First-principles data

B2 AuMg [No. 221]; MACE-MPA-0 (machine-learned potential); volume of the unit cell (2 atoms) 35.99 Å³
La6S2Sb3Se [No. 12]; PBEsol; unit cell volume (24 atoms) 715.3 Å³
K3V3O8 [P-3m1]; r2SCAN+rVV10; volume of the conventional unit cell 198.2 Å³; number of atoms in the cell 14
Ge4Ni2TiV [No. 139]; r²SCAN; conventional cell volume 217.8 Å³; number of atoms in the cell 16